CaV2O6 (C2/m) by r²SCAN+rVV10 -> conventional cell volume (18 atoms) 242.1 Å³, volume per atom 13.45 Å³
Bi₂Mg₄O₉ (#165) by HSE06 -> conventional cell volume (30 atoms) 342.3 Å³
Ag₂HgSiSe₃S (#8) by r²SCAN+rVV10 -> conventional cell volume 387.8 Å³, number of atoms in the cell 16, volume per atom 24.24 Å³
CaF2-type nickel disilicide by SevenNet-0 (machine-learned potential) -> conventional cell volume 160.8 Å³, number of atoms in the cell 12
VRh₂Ga (#225) by PBEsol -> conventional cell volume (Z = 4) 215.6 Å³
Y₃Cu₃AlIn₂ (#40) by r²SCAN -> conventional cell volume 731.7 Å³, number of atoms in the cell 36
Ga₄AlN₂P₃ (#160) by PBEsol -> conventional cell volume (hexagonal axes) 487.5 Å³, number of atoms in the cell 30
RhPTe (P213) by r²SCAN -> conventional cell volume (12 atoms) 222.7 Å³
Cu (Fm-3m) by PW91 -> conventional cell volume 47.19 Å³, number of atoms in the cell 4
Ag₄Ni₄Bi (#139) by PET-OMat-S (machine-learned potential) -> conventional cell volume 283.1 Å³, number of atoms in the cell 18
Y₂ScInN (#123) by r²SCAN -> conventional cell volume 104.0 Å³, number of formula units Z 1
SrCuIrO₅ (#15) by r²SCAN+U -> conventional cell volume (32 atoms) 406.7 Å³
Ag2InSbO6 (P-1) by r²SCAN+rVV10 -> conventional cell volume 257.6 Å³, number of atoms in the cell 20
Ti₂NbTaN₄ (#65) by r²SCAN -> conventional cell volume 162.2 Å³, number of formula units Z 2, volume per atom 10.14 Å³
Zr2Ir2SiGe (Pmn21) by PBEsol -> conventional cell volume 193.6 Å³, number of formula units Z 2
BaCdO₂ (#62) by r²SCAN -> conventional cell volume 272.0 Å³, number of atoms in the cell 16
CaLaCu2As2 (P-3m1) by r²SCAN -> conventional cell volume (Z = 1) 124.2 Å³
CaLaIr₂Sn₂ (#99) by optB88-vdW -> conventional cell volume 145.1 Å³, number of formula units Z 1
YIn₂Ga₃O₉ (#185) by r²SCAN -> conventional cell volume 351.6 Å³, number of formula units Z 2
Ga₂AlN₂Sb (#8) by r²SCAN+SOC -> conventional cell volume 181.6 Å³, number of formula units Z 2
Hf3ZrC4 (Cmmm) by PBEsol -> conventional cell volume (16 atoms) 197.5 Å³
MgAu₂CoC (#123) by rev-vdW-DF2 -> conventional cell volume 71.74 Å³, number of atoms in the cell 5
ordered LiI₀.₂₅Cl₀.₇₅ (#221) by r²SCAN+rVV10 -> conventional cell volume 154.8 Å³, number of atoms in the cell 8
CsZnO (#71) by r²SCAN+rVV10 -> conventional cell volume (12 atoms) 322.6 Å³
Ga₃AlP₂As₂ (#160) by PET-OMat-S (machine-learned potential) -> conventional cell volume (hexagonal axes) 533.9 Å³, number of atoms in the cell 24, volume per atom 22.24 Å³
MnFCl (F-43m) by PBE (remark: not the ground state) -> conventional cell volume (Z = 4) 197.8 Å³
RhZn₃Sb₃ (#194) by r²SCAN+rVV10 -> conventional cell volume (14 atoms) 286.0 Å³, volume per atom 20.43 Å³
ordered GeTe₀.₅S₀.₅ (#26) by r²SCAN+D4 -> conventional cell volume 201.4 Å³, number of atoms in the cell 8
HoPO₄ (holmium phosphate) (#141) by r²SCAN -> conventional cell volume (Z = 4) 282.2 Å³
Rh₅Sn (#65) by r²SCAN -> conventional cell volume 175.6 Å³, number of formula units Z 2, volume per atom 14.63 Å³
YAgTe2 (P-421m) by optB88-vdW -> conventional cell volume 240.4 Å³, number of atoms in the cell 8, volume per atom 30.05 Å³
Ti₂AlB₂ (#187) by r²SCAN -> conventional cell volume (5 atoms) 60.00 Å³